Simulation summary

At the r2SCAN level, NiZn<sub>5</sub> (#189) shows an average QTAIM charge of Ni of -0.35 e and an average QTAIM charge of Zn of 0.07 e. According to r2SCAN, Li<sub>8</sub>CeO<sub>6</sub> (#148) has an average QTAIM charge of Li of 0.88 e, an average QTAIM charge of Ce of 2.25 e and an average QTAIM charge of O of -1.55 e. According to r2SCAN, BaPtZn<sub>3</sub> (#63) has an average QTAIM charge of Ba of 1.23 e, an average QTAIM charge of Pt of -1.29 e and an average QTAIM charge of Zn of 0.02 e. At the r²SCAN+rVV10 level, ordered BaAs<sub>0.5</sub>P<sub>0.5</sub> (#8) shows an average QTAIM charge of Ba of 1.26 e, an average QTAIM charge of As of -1.20 e and an average QTAIM charge of P of -1.32 e. According to r²SCAN+U, CaCdCoF6 (P-31c) has an average QTAIM charge of Ca of 1.68 e, an average QTAIM charge of Cd of 1.53 e, an average QTAIM charge of Co of 1.54 e and an average QTAIM charge of F of -0.79 e. According to r2SCAN, Ti<sub>3</sub>NiO (#63) has an average QTAIM charge of Ti of 1.18 e, an average QTAIM charge of Ni of -2.03 e and an average QTAIM charge of O of -1.50 e. At the r2SCAN level, Cu2HfTeS2 (C2/m) shows an average QTAIM charge of Cu of 0.36 e, an average QTAIM charge of Hf of 2.00 e, an average QTAIM charge of Te of -0.76 e and an average QTAIM charge of S of -0.98 e. According to r²SCAN+U, BaCu<sub>2</sub>Si<sub>2</sub>O<sub>7</sub> (#62) has an average QTAIM charge of Ba of 1.69 e, an average QTAIM charge of Cu of 1.21 e, an average QTAIM charge of Si of 3.31 e and an average QTAIM charge of O of -1.53 e. According to r2SCAN, SrMnPu<sub>2</sub>N<sub>4</sub> (#63) has an average QTAIM charge of Sr of 1.48 e, an average QTAIM charge of Mn of 1.19 e, an average QTAIM charge of Pu of 1.95 e and an average QTAIM charge of N of -1.64 e. At the r2SCAN level, BaSr<sub>5</sub>Zn<sub>6</sub> (#65) shows an average QTAIM charge of Ba of 1.00 e, an average QTAIM charge of Sr of 1.23 e and an average QTAIM charge of Zn of -1.19 e. According to r²SCAN+rVV10, Ba<sub>5</sub>Sb<sub>2</sub>O<sub>2</sub> (#123) has an average QTAIM charge of Ba of 1.35 e, an average QTAIM charge of Sb of -1.89 e and an average QTAIM charge of O of -1.48 e. At the r²SCAN+U level, Mn<sub>3</sub>W(PO<sub>4</sub>)<sub>6</sub> (#146) shows an average QTAIM charge of Mn of 2.18 e, an average QTAIM charge of W of 3.35 e, an average QTAIM charge of P of 3.90 e and an average QTAIM charge of O of -1.39 e. At the r2SCAN level, YPd2P2 (P4/nmm) shows an average QTAIM charge of Y of 1.82 e, an average QTAIM charge of Pd of -0.41 e and an average QTAIM charge of P of -0.50 e. At the r2SCAN level, Sc6Ir5Cu (Cmmm) shows an average QTAIM charge of Sc of 1.61 e, an average QTAIM charge of Ir of -1.78 e and an average QTAIM charge of Cu of -0.80 e. According to r²SCAN+rVV10, Ba<sub>2</sub>NBr (#166) has an average QTAIM charge of Ba of 1.34 e, an average QTAIM charge of N of -1.86 e and an average QTAIM charge of Br of -0.82 e. At the r2SCAN level, ScTiCuZn (#216) shows an average QTAIM charge of Sc of 1.48 e, an average QTAIM charge of Ti of 1.05 e, an average QTAIM charge of Cu of -1.32 e and an average QTAIM charge of Zn of -1.20 e. At the r2SCAN level, Ta<sub>4</sub>NiGe (#124) shows an average QTAIM charge of Ta of 0.65 e, an average QTAIM charge of Ni of -1.38 e and an average QTAIM charge of Ge of -1.22 e. At the r²SCAN+rVV10 level, NaAgBiBr<sub>5</sub> (#15) shows an average QTAIM charge of Na of 0.88 e, an average QTAIM charge of Ag of 0.51 e, an average QTAIM charge of Bi of 1.51 e and an average QTAIM charge of Br of -0.58 e. At the r2SCAN level, LaPd<sub>6</sub>B (#166) shows an average QTAIM charge of La of 1.66 e, an average QTAIM charge of Pd of -0.34 e and an average QTAIM charge of B of 0.37 e. According to r²SCAN+rVV10, C<sub>20</sub>H<sub>12</sub>F<sub>4</sub>N<sub>2</sub> (#14) has an average QTAIM charge of C of 0.22 e, an average QTAIM charge of H of 0.08 e, an average QTAIM charge of N of -1.28 e and an average QTAIM charge of F of -0.68 e. At the r2SCAN level, BaMg<sub>2</sub>RhZn (#123) shows an average QTAIM charge of Ba of 1.11 e, an average QTAIM charge of Mg of 1.19 e, an average QTAIM charge of Rh of -3.25 e and an average QTAIM charge of Zn of -0.24 e. At the r²SCAN+U level, CdIn<sub>2</sub>NpCl<sub>8</sub> (#10) shows an average QTAIM charge of Cd of 1.21 e, an average QTAIM charge of In of 0.85 e, an average QTAIM charge of Np of 2.35 e and an average QTAIM charge of Cl of -0.66 e. At the r²SCAN+rVV10 level, CsAg<sub>2</sub>Sc<sub>3</sub>Te<sub>6</sub> (#12) shows an average QTAIM charge of Cs of 0.81 e, an average QTAIM charge of Ag of 0.07 e, an average QTAIM charge of Sc of 1.69 e and an average QTAIM charge of Te of -1.00 e. At the r²SCAN+rVV10 level, Ba3In8Bi3 (Immm) shows an average QTAIM charge of Ba of 1.22 e, an average QTAIM charge of In of -0.28 e and an average QTAIM charge of Bi of -0.48 e. At the r2SCAN level, MgZr<sub>3</sub>Al (#63) shows an average QTAIM charge of Mg of 1.32 e, an average QTAIM charge of Zr of 0.03 e and an average QTAIM charge of Al of -1.41 e. At the r2SCAN level, magnesium orthotellurate (#146) shows an average QTAIM charge of Mg of 1.76 e, an average QTAIM charge of Te of 3.43 e and an average QTAIM charge of O of -1.45 e. At the r2SCAN level, Fr<sub>2</sub>EuAgF<sub>6</sub> (#225) shows an average QTAIM charge of Fr of 0.93 e, an average QTAIM charge of Ag of 0.83 e, an average QTAIM charge of Eu of 2.20 e and an average QTAIM charge of F of -0.82 e. According to r2SCAN, Ba<sub>2</sub>NiPo<sub>3</sub>O<sub>12</sub> (#166) has an average QTAIM charge of Ba of 1.70 e, an average QTAIM charge of Ni of 1.53 e, an average QTAIM charge of Po of 2.84 e and an average QTAIM charge of O of -1.12 e. According to r2SCAN, ScFe<sub>2</sub> (#227) has an average QTAIM charge of Sc of 1.42 e and an average QTAIM charge of Fe of -0.71 e. At the r²SCAN+U level, potassium manganese fluoride (#74) shows an average QTAIM charge of K of 0.90 e, an average QTAIM charge of Mn of 1.64 e and an average QTAIM charge of F of -0.85 e. According to r2SCAN, Mg7Au2 (P-3m1) has an average QTAIM charge of Au of -3.50 e. At the r2SCAN level, Y<sub>2</sub>Cu<sub>4</sub>GaGe<sub>3</sub> (#115) shows an average QTAIM charge of Y of 1.73 e, an average QTAIM charge of Cu of -0.38 e, an average QTAIM charge of Ga of -0.03 e and an average QTAIM charge of Ge of -0.64 e.